Computed values

Formula; Space group; Method; Result
tetragonal MgHf12In3; P4/mmm, no. 123; r²SCAN; "field gradient Vzz (Mg) -0.09 ×10²¹ V/m²; field gradient's asymmetry (Mg) 0.00; quadrupole coupling size (Mg) 0.434 MHz; highest NQR line (Mg) 0.130 MHz"
HfSeS; P3m1; r2SCAN+rVV10; "field gradient Vzz (S) -0.24 ×10²¹ V/m²; field gradient's asymmetry (S) 0.00; quadrupole coupling size (S) 0.406 MHz; highest NQR line (S) 0.203 MHz"
rhombohedral ZrTi2Co9; R-3m, no. 166; r²SCAN; "field gradient Vzz (Zr) 7.72 ×10²¹ V/m²; field gradient's asymmetry (Zr) 0.00; quadrupole coupling size (Zr) 32.9 MHz; highest NQR line (Zr) 9.86 MHz; field gradient Vzz (Ti) 1.39 ×10²¹ V/m²; field gradient's asymmetry (Ti) 0.00"
C6H4AgN5; P-1; r2SCAN+rVV10; "field gradient Vzz (Ag) 10.4 ×10²¹ V/m²; field gradient's asymmetry (Ag) 0.66"
orthorhombic Cs2NaSnSb2; Ibam, no. 72; r2SCAN+rVV10; "field gradient Vzz (Cs) -2.13 ×10²¹ V/m²; field gradient's asymmetry (Cs) 0.65; quadrupole coupling size (Cs) 0.177 MHz; highest NQR line (Cs) 0.036 MHz; field gradient Vzz (Na) 0.59 ×10²¹ V/m²; field gradient's asymmetry (Na) 0.17"
orthorhombic Fe14IrGe; Cmmm, no. 65; r²SCAN; "field gradient Vzz (Ge) 3.80 ×10²¹ V/m²; field gradient's asymmetry (Ge) 0.40; quadrupole coupling size (Ge) 18.0 MHz; highest NQR line (Ge) 2.96 MHz"
rhombohedral Ba4CaLa3Te8; R-3m, no. 166; r2SCAN+rVV10; "field gradient Vzz (Ca) 0.13 ×10²¹ V/m²; field gradient's asymmetry (Ca) 0.00; quadrupole coupling size (Ca) 0.125 MHz; highest NQR line (Ca) 0.027 MHz; field gradient Vzz (La) 1.07 ×10²¹ V/m²; field gradient's asymmetry (La) 0.40"
orthorhombic BaSr2Ga2Sn2; Immm, no. 71; r²SCAN; "field gradient Vzz (Sn) 9.38 ×10²¹ V/m²; field gradient's asymmetry (Sn) 0.99"